Calculated properties

## K2Se3 (Cmc2_1)
r²SCAN and r²SCAN+rVV10 results
highest linear electro-optical (Pockels) coefficient: 40.9 pm/V
maximum n³r: 722 pm/V
largest n³r divided by the dielectric constant along the field: 74.3 pm/V